{"compound": "CsGaTe2", "space_group": "C2/c", "method": "r²SCAN+rVV10", "m*_DOS (electrons) [m_e]": 0.79, "electron effective density of states (Nc) at room temperature [per cm³]": 1.8e+19, "energy separation to the next conduction band [eV]": 0.00, "hole mass [m_e]": 0.95, "density of states effective mass of holes [m_e]": 2.3, "hole effective density of states (Nv) at room temperature [per cm³]": 8.8e+19}